Calculated properties

LiTaF3 (P63/mmc) by PBE -> volume of the conventional unit cell (Z = 2) 181.1 Å³